DFT results

r²SCAN+rVV10 with HSE06 band edges gives a vacancy on the gallium sublattice in ordered Ga₀.₈₇₅Al₀.₁₂₅Sb [F-43m, cubic] (at (0, 0, 0) on Wyckoff site 4a, growth optimized to form this defect) an E_form at the VBM (q = 0) of 1.97 eV, an E_form at the VBM (q = -1) of 1.99 eV and an E_form at the VBM (q = -3) of 3.09 eV.
r²SCAN with HSE06 band edges gives a gallium-on-yttrium antisite in yttrium gallium garnet (Y₃Ga₅O₁₂) [Ia-3d, cubic] (growth conditions giving the lowest defect formation energy) (remark: further charges may be stable) an E_form at the VBM (q = 0) of 1.82 eV, an E_form at the VBM (q = -1) of 6.66 eV and an E_form at the VBM (q = -2) of 11.23 eV.
r²SCAN with HSE06 band edges gives a substitutional samarium impurity at the indium site in Sc₃InS₆ [R3, rhombohedral] (growth conditions giving the lowest defect formation energy) an E_form at the VBM (q = +2) of 0.33 eV and an E_form at the VBM (q = 0) of 0.32 eV.
r²SCAN+rVV10 with HSE06 band edges gives Se on In's site in chalcopyrite AgInSe2 [I-42d] (in the growth that favours it most) an E_form at the VBM (q = +1) of 1.24 eV, an E_form at the VBM (q = 0) of 1.63 eV and an E_form at the VBM (q = -1) of 2.34 eV.
r²SCAN+rVV10 with HSE06 band edges gives a substitutional dysprosium impurity at the tin site in Ba₅SnTe₆ [C2/m, monoclinic] (growth conditions giving the lowest defect formation energy) an E_form at the VBM (q = +1) of -1.20 eV and an E_form at the VBM (q = 0) of 1.09 eV.
r²SCAN with HSE06 band edges gives a substitutional calcium impurity at the indium site in cubic indium oxide (defect on 24d at 0.28, 0, 0.25, under the growth conditions where it forms most easily) (remark: further charges may be stable) an E_form at the VBM (q = -1) of 2.94 eV.
r²SCAN with HSE06 band edges predicts that a calcium self-interstitial in monocalcium aluminate (CaAl₂O₄) [P2₁/c, monoclinic] (growth conditions giving the lowest defect formation energy) (remark: further charges may be stable) has an E_form at the VBM (q = +2) of -7.65 eV.
r²SCAN with HSE06 band edges predicts that a vacancy on the nitrogen sublattice in Ca₄(CN₂)N₂ [Pnma, orthorhombic] (4c site at fractional coordinates (0.5, 0.25, 0.62), growth optimized for forming this defect) (remark: further charges may be stable) has an E_form at the VBM (q = +2) of -1.76 eV and an E_form at the VBM (q = +1) of -0.60 eV.
r²SCAN with HSE06 band edges predicts that a substitutional nitrogen impurity at the oxygen site in BaDy₂PdO₅ [P4/mbm, tetragonal] (Wyckoff site 8k, x = 0.36, y = 0.86, z = 0.26, growth conditions minimizing the defect formation energy) has an E_form at the VBM (q = 0) of 3.90 eV and an E_form at the VBM (q = -1) of 5.69 eV.
r²SCAN+rVV10 with HSE06 band edges predicts that Zr on Sc's site in YScSe3 [C2/m] (site 2a at 0 0 0, in the growth that favours it most) has an E_form at the VBM (q = +1) of -1.01 eV, an E_form at the VBM (q = 0) of 0.24 eV, an E_form at the VBM (q = -1) of 1.89 eV and an E_form at the VBM (q = -2) of 3.98 eV.
r²SCAN with HSE06 band edges gives N on O's site in Sr9Cu2Zn4O14 [C2/m] (site 4i at 0.08 0 0.59, in the growth that favours it most) an E_form at the VBM (q = +2) of 2.83 eV, an E_form at the VBM (q = 0) of 3.56 eV and an E_form at the VBM (q = -1) of 5.62 eV.
r²SCAN+rVV10 with HSE06 band edges gives a substitutional magnesium impurity at the yttrium site in YPSe₃S [P-1, triclinic] (growth conditions giving the lowest defect formation energy) (remark: further charges may be stable) an E_form at the VBM (q = +3) of 1.36 eV, an E_form at the VBM (q = 0) of 1.13 eV and an E_form at the VBM (q = -1) of 1.99 eV.
r²SCAN+rVV10 with HSE06 band edges predicts that a vacancy on the potassium sublattice in potassium tritelluride (K₂Te₃) [Pnma, orthorhombic] (growth conditions giving the lowest defect formation energy) (remark: further charges may be stable) has an E_form at the VBM (q = -1) of 1.17 eV.
r²SCAN with HSE06 band edges predicts that a nitrogen-on-zinc antisite in Zn₄P₆N₁₂S [I-43m, cubic] (in equilibrium with the competing phases the host would decompose into) has an E_form at the VBM (q = +2) of 4.57 eV, an E_form at the VBM (q = +1) of 5.74 eV, an E_form at the VBM (q = 0) of 7.47 eV and an E_form at the VBM (q = -1) of 9.45 eV.
r²SCAN with HSE06 band edges predicts that a vacancy on the barium sublattice in barium metavanadate (BaV₂O₆) [C222, orthorhombic] (at (0, 0, 0) on Wyckoff site 2a, growth optimized to form this defect) (remark: further charges may be stable) has an E_form at the VBM (q = +3) of -0.31 eV, an E_form at the VBM (q = +2) of 0.88 eV, an E_form at the VBM (q = 0) of 3.23 eV and an E_form at the VBM (q = -2) of 6.33 eV.
r²SCAN+rVV10 with HSE06 band edges gives Zn vacancy in Cd2ZnSe3 [Imm2] (in the growth that favours it most) an E_form at the VBM (q = +4) of 2.69 eV, an E_form at the VBM (q = +2) of 1.80 eV, an E_form at the VBM (q = 0) of 2.35 eV, an E_form at the VBM (q = -1) of 2.38 eV and an E_form at the VBM (q = -2) of 3.25 eV.
r²SCAN with HSE06 band edges gives a substitutional fluorine impurity at the selenium site in CdAl₄As₄Se [R3m, rhombohedral] (growth conditions giving the lowest defect formation energy) (remark: further charges may be stable) an E_form at the VBM (q = +1) of 0.23 eV, an E_form at the VBM (q = 0) of 1.42 eV and an E_form at the VBM (q = -1) of 2.40 eV.
r²SCAN with HSE06 band edges predicts that a substitutional fluorine impurity at the oxygen site in Li₇NbO₆ [R3, rhombohedral] (Wyckoff position 9b at (0.05, 0.68, 0.1), most favourable chemical potential limit for the defect) (remark: further charges may be stable; The perfect crystal gains by a distortion that a defect or a carrier set off in another calculation, so it is probably unstable at 0 K, and these numbers are for the undistorted form) has an E_form at the VBM (q = +1) of -3.03 eV and an E_form at the VBM (q = 0) of 1.30 eV.
r²SCAN+rVV10 with HSE06 band edges gives hydrogen in an interstitial position in Rb₂AgAs₃Se₆ [P2₁/c, monoclinic] (growth conditions giving the lowest defect formation energy) an E_form at the VBM (q = +1) of 0.45 eV, an E_form at the VBM (q = 0) of 1.84 eV and an E_form at the VBM (q = -1) of 2.43 eV.
r²SCAN with HSE06 band edges gives a vacancy on the zinc sublattice in Sr₂ZnS₃ [Pnma, orthorhombic] (growth conditions giving the lowest defect formation energy) an E_form at the VBM (q = +2) of 0.05 eV, an E_form at the VBM (q = +1) of 1.29 eV, an E_form at the VBM (q = 0) of 1.30 eV, an E_form at the VBM (q = -1) of 2.45 eV and an E_form at the VBM (q = -2) of 3.64 eV.
r²SCAN with HSE06 band edges predicts that a substitutional fluorine impurity at the oxygen site in cubic indium germanate (Wyckoff position 48f (0.42, 0.12, 0.12), at the chemical potential limit most favorable to the defect) (remark: further charges may be stable) has an E_form at the VBM (q = +1) of -2.74 eV and an E_form at the VBM (q = 0) of 0.34 eV.
r²SCAN+rVV10 with HSE06 band edges predicts that hydrogen in an interstitial position in Bi₆WO₁₂ [R-3, rhombohedral] (growth conditions giving the lowest defect formation energy) has an E_form at the VBM (q = +1) of -1.29 eV and an E_form at the VBM (q = -1) of 4.22 eV.
r²SCAN+rVV10 with HSE06 band edges predicts that a vacancy on the nitrogen sublattice in C₁₇H₁₀AgF₅N₄O₂ [P-1, triclinic] (2i site at (0.32, 0.88, 0.52), in equilibrium with the host's decomposition products) has an E_form at the VBM (q = -1) of 2.73 eV.
r²SCAN with HSE06 band edges predicts that a substitutional sulfur impurity at the oxygen site in triclinic silver dimolybdate (2i site at (0.14, 0.75, 0.84), in equilibrium with the host's decomposition products) (remark: further charges may be stable) has an E_form at the VBM (q = +4) of 3.38 eV, an E_form at the VBM (q = +3) of 3.62 eV, an E_form at the VBM (q = +2) of 3.98 eV, an E_form at the VBM (q = +1) of 4.65 eV and an E_form at the VBM (q = 0) of 5.50 eV.
r²SCAN+rVV10 with HSE06 band edges predicts that a vacancy on the magnesium sublattice in ordered Mg₀.₇₅Zn₀.₂₅Te [P-43m, cubic] (growth conditions giving the lowest defect formation energy) (remark: further charges may be stable) has an E_form at the VBM (q = +4) of 1.91 eV, an E_form at the VBM (q = +3) of 1.37 eV, an E_form at the VBM (q = +2) of 1.47 eV, an E_form at the VBM (q = 0) of 2.25 eV, an E_form at the VBM (q = -1) of 2.79 eV and an E_form at the VBM (q = -2) of 4.22 eV.
r²SCAN+rVV10 with HSE06 band edges predicts that a substitutional chromium impurity at the aluminum site in Cs₃Al₂Sb₃ [P2₁/m, monoclinic] (growth conditions giving the lowest defect formation energy) (remark: further charges may be stable) has an E_form at the VBM (q = +1) of 0.21 eV, an E_form at the VBM (q = 0) of 0.64 eV, an E_form at the VBM (q = -1) of 1.37 eV and an E_form at the VBM (q = -2) of 2.64 eV.
r²SCAN with HSE06 band edges gives Zr on Bi's site in KBi4F13 [I-4] (in the growth that favours it most) (remark: further charges may be stable) an E_form at the VBM (q = +1) of -3.41 eV.
r²SCAN with HSE06 band edges gives a substitutional fluorine impurity at the sulfur site in tetragonal palladium sulfide (growth conditions giving the lowest defect formation energy) (remark: further charges may be stable) an E_form at the VBM (q = +1) of -0.73 eV and an E_form at the VBM (q = 0) of 0.10 eV.
r²SCAN+rVV10 with HSE06 band edges gives a vacancy on the cadmium sublattice in ordered Mg₀.₅Cd₀.₅Te [P-4m2, tetragonal] (growth conditions giving the lowest defect formation energy) (remark: further charges may be stable) an E_form at the VBM (q = +3) of 1.75 eV, an E_form at the VBM (q = +2) of 1.54 eV, an E_form at the VBM (q = 0) of 2.35 eV, an E_form at the VBM (q = -1) of 2.69 eV and an E_form at the VBM (q = -2) of 3.83 eV.
r²SCAN with HSE06 band edges predicts that a vacancy on the germanium sublattice in SrGa₂Ge₂O₈ [P2₁/c, monoclinic] (at (0.44, 0.7, 0.06), Wyckoff 4e, for the growth condition that minimizes the defect's E_f) (remark: further charges may be stable) has an E_form at the VBM (q = -2) of 12.19 eV, an E_form at the VBM (q = -3) of 16.37 eV and an E_form at the VBM (q = -4) of 20.22 eV.
r²SCAN with HSE06 band edges gives Tb on Cu's site in Cu3NbSe2S2 [Cmm2] (site 4c at 0.25 0.25 0.48, in the growth that favours it most) (remark: further charges may be stable) an E_form at the VBM (q = +2) of 1.23 eV, an E_form at the VBM (q = +1) of 2.13 eV and an E_form at the VBM (q = 0) of 3.79 eV.
r²SCAN with HSE06 band edges gives Si on Ga's site in CuGaOS [P21/c] (in the growth that favours it most) an E_form at the VBM (q = +1) of 1.33 eV and an E_form at the VBM (q = 0) of 2.64 eV.